DFT results

Within r²SCAN+U, Rb2Ni(H2P2O7)2·2H2O [P-1] is found to have a site moments (Ni) of 1.75 μB.
ScNiPt₂ [I4/mmm, #139] was studied in r²SCAN, where its site moments (Sc) equals -0.04 μB, its site moments (Ni) equals 0.74 μB and its site moments (Pt) equals 0.09 μB.
Within r²SCAN+U, Li₄MnCl₆F [I4̄m2, #119] is found to have a site moments (Mn) of 3.81 μB.
Within r²SCAN, CuPtF₆ [Cc, #9] is found to have a site moments (Cu) of 0.77 μB.
Within r²SCAN, Sc₂FePd₉ [P4/mmm, #123] is found to have a site moments (Sc) of -0.03 μB and a site moments (Fe) of 3.60 μB.